Zn2TeSe (space group P-4m2), temperature: 300; Boltzmann equation in PET-MAD, on a structure that the potential relaxed and DFT didn't; κC/(κP + κC) at 300 K (phonon BTE, ML potential) 0.40 %; four-phonon scattering fraction for heat-carrying phonons at 300 K (BTE, MLIP) 14.1 %; phonon mean free path at which the normalized cumulative κL reaches 0.5 (BTE with an MLFF, T = 300 K) 192.5 nm; phonon thermal conductivity along a at 300 K from the BTE with MLIP force constants 15.64 W/mK; phononic thermal conductivity κph parallel to the crystallographic b axis at 300 K from the BTE with a machine learning potential (MLP) 15.64 W/mK; c-axis phonon thermal conductivity κph at T = 300 K (Boltzmann transport equation, MLFF) 15.07 W/mK
Ga3N3OZn (space group P3m1), temperature: 300, grain: 20; Boltzmann equation in PET-MAD, on a structure that the potential relaxed and DFT didn't; κC/(κP + κC) at 300 K (phonon BTE, ML potential) 0.00 %; four-phonon scattering fraction for heat-carrying phonons at 300 K (BTE, MLIP) 5.0 %; phonon mean free path at which the normalized cumulative κL reaches 0.5 (BTE with an MLFF, T = 300 K) 301.2 nm; phonon thermal conductivity along a at 300 K from the BTE with MLIP force constants 86.51 W/mK; phononic thermal conductivity κph parallel to the crystallographic b axis at 300 K from the BTE with a machine learning potential (MLP) 86.51 W/mK; c-axis phonon thermal conductivity κph at T = 300 K (Boltzmann transport equation, MLFF) 52.41 W/mK
Ga4Te9Tl2 (space group P4/m), temperature: 300; Boltzmann equation in PET-MAD, on a structure that the potential relaxed and DFT didn't; κC/(κP + κC) at 300 K (phonon BTE, ML potential) 28.52 %; four-phonon scattering fraction for heat-carrying phonons at 300 K (BTE, MLIP) 18.6 %; phonon mean free path at which the normalized cumulative κL reaches 0.5 (BTE with an MLFF, T = 300 K) 2.6 nm; phonon thermal conductivity along a at 300 K from the BTE with MLIP force constants 0.26 W/mK; phononic thermal conductivity κph parallel to the crystallographic b axis at 300 K from the BTE with a machine learning potential (MLP) 0.26 W/mK; c-axis phonon thermal conductivity κph at T = 300 K (Boltzmann transport equation, MLFF) 0.58 W/mK
O3PbPo (space group P4_1), temperature: 300; Boltzmann equation in PET-MAD, on a structure that the potential relaxed and DFT didn't; κC/(κP + κC) at 300 K (phonon BTE, ML potential) 37.78 %; four-phonon scattering fraction for heat-carrying phonons at 300 K (BTE, MLIP) 13.1 %; phonon mean free path at which the normalized cumulative κL reaches 0.5 (BTE with an MLFF, T = 300 K) 9.5 nm; phonon thermal conductivity along a at 300 K from the BTE with MLIP force constants 0.88 W/mK; phononic thermal conductivity κph parallel to the crystallographic b axis at 300 K from the BTE with a machine learning potential (MLP) 0.88 W/mK; c-axis phonon thermal conductivity κph at T = 300 K (Boltzmann transport equation, MLFF) 0.99 W/mK
Pd2PtS3 (space group Cccm), temperature: 300; Boltzmann equation in PET-MAD, on a structure that the potential relaxed and DFT didn't; κC/(κP + κC) at 300 K (phonon BTE, ML potential) 0.76 %; four-phonon scattering fraction for heat-carrying phonons at 300 K (BTE, MLIP) 8.2 %; phonon mean free path at which the normalized cumulative κL reaches 0.5 (BTE with an MLFF, T = 300 K) 130.6 nm; phonon thermal conductivity along a at 300 K from the BTE with MLIP force constants 31.03 W/mK; phononic thermal conductivity κph parallel to the crystallographic b axis at 300 K from the BTE with a machine learning potential (MLP) 23.36 W/mK; c-axis phonon thermal conductivity κph at T = 300 K (Boltzmann transport equation, MLFF) 24.61 W/mK
Co4InLiO8 (space group F-43m), temperature: 300; Boltzmann equation in PET-MAD, on a structure that the potential relaxed and DFT didn't; κC/(κP + κC) at 300 K (phonon BTE, ML potential) 1.96 %; four-phonon scattering fraction for heat-carrying phonons at 300 K (BTE, MLIP) 2.8 %; phonon mean free path at which the normalized cumulative κL reaches 0.5 (BTE with an MLFF, T = 300 K) 101.9 nm; phonon thermal conductivity along a at 300 K from the BTE with MLIP force constants 28.16 W/mK; phononic thermal conductivity κph parallel to the crystallographic b axis at 300 K from the BTE with a machine learning potential (MLP) 28.16 W/mK; c-axis phonon thermal conductivity κph at T = 300 K (Boltzmann transport equation, MLFF) 28.16 W/mK
CdSe (space group P63mc), temperature: 300; Boltzmann equation in PET-MAD, on a structure that the potential relaxed and DFT didn't; κC/(κP + κC) at 300 K (phonon BTE, ML potential) 1.00 %; four-phonon scattering fraction for heat-carrying phonons at 300 K (BTE, MLIP) 42.0 %; phonon mean free path at which the normalized cumulative κL reaches 0.5 (BTE with an MLFF, T = 300 K) 147.5 nm; phonon thermal conductivity along a at 300 K from the BTE with MLIP force constants 6.62 W/mK; phononic thermal conductivity κph parallel to the crystallographic b axis at 300 K from the BTE with a machine learning potential (MLP) 6.62 W/mK; c-axis phonon thermal conductivity κph at T = 300 K (Boltzmann transport equation, MLFF) 7.62 W/mK; vs measured: CdSe (hexagonal, point group 6mm, P63mc): thermal conductivity 6.2 W/(m K) (single crystal, in the basal plane, 293 K), thermal conductivity 6.9 W/(m K) (single crystal, along c, 293 K)